DFT results

r²SCAN gives Co2As in Pnma a unit cell volume of 145.4 Å³, a number of atoms in the cell of 12 and a volume per atom of 12.12 Å³.

TPSS predicts that cubic MgHg₃Te₄ in P-43m has a volume of the unit cell of 288.3 Å³ and a number of formula units Z of 1.

r2SCAN+U gives monoclinic NaBa₁₄GdNi₁₆O₃₂ in Pm a unit cell volume of 995.8 Å³ and a number of atoms in the cell of 64.

r²SCAN gives orthorhombic PbSnZnSe₃ in Imm2 a unit cell volume (12 atoms) of 306.6 Å³ and a volume per atom of 25.55 Å³.